Simulation summary

[DFT-PBE] AlVC2 (P3m1): volume of the conventional unit cell (8 atoms) = 91.22 Å³
[DFT (r2SCAN)] La2CeO4Se (P4/mmm): volume of the conventional unit cell = 142.2 Å³, number of formula units Z = 1